When C16H8Cl2N2O2S2 (P-1) is calculated with r²SCAN+rVV10, the shear modulus μ is 8.9 GPa, the Young's modulus (Y) is 22.8 GPa, the Poisson's ratio ν is 0.28, the ρ is 1.83 g cm⁻³, the bulk modulus under hydrostatic loading is 14.4 GPa and the universal elastic anisotropy index is 9.3.
We ran r2SCAN meta-GGA on FeNbO4 (C2/m) and found that its shear modulus μ is 61 GPa and its Young's modulus (Y) is 163 GPa.
When ScFeSi (Pnma) is calculated with r2SCAN meta-GGA, the shear modulus μ is 70.2 GPa, the Young's modulus (Y) is 174 GPa, the Poisson's ratio ν is 0.24, the ρ is 4.64 g cm⁻³, the bulk modulus under hydrostatic loading is 111 GPa and the universal elastic anisotropy index is 1.3.
We ran r2SCAN meta-GGA on WRh2Pt4 (C2/m) and found that its shear modulus μ is 121 GPa, its Young's modulus (Y) is 318 GPa, its Poisson's ratio ν is 0.32, its ρ is 18.7 g cm⁻³, its bulk modulus under hydrostatic loading is 286 GPa and its universal elastic anisotropy index is 0.34.
We ran r2SCAN meta-GGA on MAX-phase Mo2GaC and found that its shear modulus μ is 101 GPa and its Young's modulus (Y) is 261 GPa.
When Ca2Ir2O7 (Fd-3m) is calculated with r2SCAN meta-GGA, the shear modulus μ is 89 GPa.
We ran r2SCAN meta-GGA on SrPdGa2Si (Imm2) and found that its shear modulus μ is 39.4 GPa, its Young's modulus (Y) is 102 GPa, its Poisson's ratio ν is 0.29, its ρ is 6.20 g cm⁻³, its bulk modulus under hydrostatic loading is 80.5 GPa and its universal elastic anisotropy index is 0.10.
We ran r2SCAN meta-GGA on ScRuIn5 (P4/mmm) and found that its shear modulus μ is 37.5 GPa, its Young's modulus (Y) is 97.7 GPa, its Poisson's ratio ν is 0.30, its ρ is 7.82 g cm⁻³, its bulk modulus under hydrostatic loading is 82.8 GPa and its universal elastic anisotropy index is 0.27.
When Eu2O2Br (C2/m) is calculated with r2SCAN meta-GGA, the shear modulus μ is 25.3 GPa, the Young's modulus (Y) is 66.0 GPa, the Poisson's ratio ν is 0.30, the ρ is 6.66 g cm⁻³, the bulk modulus under hydrostatic loading is 55.3 GPa and the universal elastic anisotropy index is 0.51.
We ran r2SCAN meta-GGA on SrCu6Si2 (P4/mmm) and found that its shear modulus μ is 55.5 GPa, its Young's modulus (Y) is 142 GPa, its Poisson's ratio ν is 0.28, its ρ is 6.58 g cm⁻³, its bulk modulus under hydrostatic loading is 106 GPa and its universal elastic anisotropy index is 1.3.
When HfNiPd2 (P4/mmm) is calculated with r2SCAN meta-GGA, the shear modulus μ is 91.0 GPa, the Young's modulus (Y) is 236 GPa, the Poisson's ratio ν is 0.30, the ρ is 12.6 g cm⁻³, the bulk modulus under hydrostatic loading is 196 GPa and the universal elastic anisotropy index is 0.22.
When Ca4GeAs (P4/mmm) is calculated with r2SCAN meta-GGA, the shear modulus μ is 26.5 GPa, the Young's modulus (Y) is 65.3 GPa, the Poisson's ratio ν is 0.23, the ρ is 2.90 g cm⁻³, the bulk modulus under hydrostatic loading is 40.8 GPa and the universal elastic anisotropy index is 0.62.
When CdZnSeS (R3m) is calculated with r2SCAN meta-GGA, the shear modulus μ is 21.9 GPa, the Young's modulus (Y) is 58.6 GPa, the Poisson's ratio ν is 0.34, the ρ is 5.00 g cm⁻³, the bulk modulus under hydrostatic loading is 59.8 GPa and the universal elastic anisotropy index is 1.1.
When La2Pt4GaSi3 (P-4m2) is calculated with r2SCAN meta-GGA, the shear modulus μ is 48.2 GPa, the Young's modulus (Y) is 130 GPa, the Poisson's ratio ν is 0.35, the ρ is 10.8 g cm⁻³, the bulk modulus under hydrostatic loading is 148 GPa and the universal elastic anisotropy index is 1.4.
When Hf4ZrN6 (Cmcm) is calculated with r2SCAN meta-GGA, the shear modulus μ is 127 GPa, the Young's modulus (Y) is 325 GPa, the Poisson's ratio ν is 0.28, the ρ is 11.3 g cm⁻³, the bulk modulus under hydrostatic loading is 238 GPa and the universal elastic anisotropy index is 0.65.
When MgHg2Se2S (Cmc21) is calculated with r²SCAN+rVV10, the shear modulus μ is 14.2 GPa, the Young's modulus (Y) is 39.3 GPa, the Poisson's ratio ν is 0.38, the ρ is 6.38 g cm⁻³, the bulk modulus under hydrostatic loading is 54.6 GPa and the universal elastic anisotropy index is 0.33.